Computed values

Within WC, AlSc$_2$ [P6$_3$/mmc] is found to have a density of states within about 0.4 eV of the Fermi energy of 1.154 states/eV per atom.
TiMo3S6Te2 [P3m1] (-0.8% biaxial strain in the (0001) plane) was studied in BEEF-vdW, where its density of states within about 0.4 eV of the Fermi energy equals 0.303 states/eV per atom, its total energy per atom referenced to zero strain equals 1.819 meV atom⁻¹ and its average in-plane stress (tensile positive) equals -1.607 GPa.
Within HSE06 hybrid DFT, SnCdGePAs [P1] is found to have a density of states within about 0.4 eV of the Fermi energy of 0.045 states/eV per atom.
Within HSE06 hybrid DFT, Al$_2$In$_6$N$_5$P$_3$ [P1] is found to have a density of states within about 0.4 eV of the Fermi energy of 0.022 states/eV per atom.
A neutral Al vacancy in TaCu2Al [P4/mmm] (32-atom cell) was studied in r2SCAN+SOC, where its density of states within about 0.4 eV of the Fermi energy equals 0.521 states/eV per atom.
The Si$_\text{Ge}$ defect in copper germanium selenide [P31m] (sublattice concentration 1/6) was studied in rMS-RPBEl, where its density of states within about 0.4 eV of the Fermi energy equals 0.423 states/eV per atom.
Within SOGGA, CdZr$_2$C [Cmcm] is found to have a density of states within about 0.4 eV of the Fermi energy of 0.461 states/eV per atom.
Within optB88-vdW, the Sn$_\text{i}^{×}$ defect in Sn$_4$Ni$_3$PdSr$_2$ [P$\bar{4}$m2] (cell size N$_{atoms}$ = 30) is found to have a density of states within about 0.4 eV of the Fermi energy of 0.554 states/eV per atom.
Within HSE06 hybrid DFT, Heusler Co$_2$MnSi [Fm$\bar{3}$m] is found to have a density of states within about 0.4 eV of the Fermi energy of 0.238 states/eV per atom, a spin polarisation near the Fermi level of 46.91 % and a maximum atom-resolved spin moment of 3.428 μB. Experiment gives it an ordered moment of 3.6 μB (L21, for Mn).
Within HSE06 hybrid DFT, Pb substituting for Al in A15 Nb3Al [Pm-3n] (1 in 8) is found to have a density of states within about 0.4 eV of the Fermi energy of 0.970 states/eV per atom.
The Pd$_\text{Pt}$ defect (site 1 of 3) in Cu$_8$Ni$_3$Pt$_5$ [C2/m] (sublattice concentration 1/15) was studied in DFT (PBEsol), where its density of states within about 0.4 eV of the Fermi energy equals 0.789 states/eV per atom.
Within r2SCAN+rVV10, the V$_\text{Fe}^{×}$ defect in ZnFe$_4$W [F$\bar{4}$3m] (cell size N$_{atoms}$ = 24) is found to have a density of states within about 0.4 eV of the Fermi energy of 0.648 states/eV per atom, a spin polarisation near the Fermi level of -4.29 %, a cell spin magnetic moment of 29.06 μB and a maximum atom-resolved spin moment of 2.515 μB.
Within DFT-LDA, GeAs$_2$S$_2$Te$_2$ [Pmm2] is found to have a density of states within about 0.4 eV of the Fermi energy of 0.299 states/eV per atom.
Within N12, Ni$_2$RhCo$_3$Al$_2$ [Fmmm] is found to have a density of states within about 0.4 eV of the Fermi energy of 1.276 states/eV per atom, a spin polarisation near the Fermi level of -43.95 % and a maximum atom-resolved spin moment of 1.237 μB.
Ge5Si10C [P3m1] was studied in vdW-DF2, where its density of states within about 0.4 eV of the Fermi energy equals 0.060 states/eV per atom.
The C$_\text{i}^{×}$ defect in Cu$_3$Co$_2$Zr$_3$ [P31m] (cell size N$_{atoms}$ = 24) was studied in HSE06 hybrid DFT, where its density of states within about 0.4 eV of the Fermi energy equals 0.547 states/eV per atom.
Within HSE06 hybrid DFT, Al$_6$Zn$_6$ScY$_2$ [Fmmm] (+1.2% [001] uniaxial strain) is found to have a density of states within about 0.4 eV of the Fermi energy of 0.229 states/eV per atom, a total energy per atom referenced to zero strain of 1.233 meV atom⁻¹ and a uniaxial stress σ (positive in tension) of 1.687 GPa.
Within r2SCAN+D3(BJ)-ATM, Sn$_4$Rh [P3$_1$21] (at 2 GPa) is found to have a density of states within about 0.4 eV of the Fermi energy of 0.281 states/eV per atom.
Within DFT-LDA, a neutral Ga-on-Mg antisite (next to 8 Au, 2 Ga and 4 Mg) in Mg5Au6Ga [C2/m] (24-atom cell) (remark: doubtful) is found to have a density of states within about 0.4 eV of the Fermi energy of 0.320 states/eV per atom.
A two-dimensional structure of Ta$_2$PtS$_2$Se$_4$ was studied in AM05, where its density of states within about 0.4 eV of the Fermi energy equals 0.147 states/eV per atom.
Within DFT (PBEsol), BiNi$_2$SbAs$_2$ [P2$_1$] (in the unit cell of Pt$_2$BiSbAs$_2$) is found to have a density of states within about 0.4 eV of the Fermi energy of 0.542 states/eV per atom.
Au$_3$W [Pmmn] was studied in TM, where its density of states within about 0.4 eV of the Fermi energy equals 0.990 states/eV per atom.
Within r2SCAN meta-GGA, a neutral W-on-Ta antisite (next to 7 Ta and 1 W) in Ta5W2 [R-3m] (28-atom cell) is found to have a density of states within about 0.4 eV of the Fermi energy of 0.857 states/eV per atom.
The Ge$_\text{Si}$ defect in A15 W$_3$Si [Pm$\bar{3}$n] (dopant: Ge, 12.5%) was studied in DFT (PBEsol), where its density of states within about 0.4 eV of the Fermi energy equals 0.438 states/eV per atom.